monoclinic SnV3O9 (Cc, no. 9); PBEsol+DMFT at 600 K, paramagnetic; largest instantaneous local moment along one axis by DMFT: 1.58 μB; paramagnet's largest lasting local moment along one axis by DMFT: 0.83 μB; gap of the paramagnet by DMFT: 0.58 eV
monoclinic hexavanadium tridecaoxide (V6O13) (C2/m, no. 12); PBEsol+DMFT at 600 K, paramagnetic; largest instantaneous local moment along one axis by DMFT: 1.65 μB; paramagnet's largest lasting local moment along one axis by DMFT: 0.95 μB; gap of the paramagnet by DMFT: 0.0 eV; vs experiment: V6O13 (phase not stated): band gap 0.12 eV (100 K, insulating phase, approximate, angle-integrated photoemission gap, soft X-ray photoemission)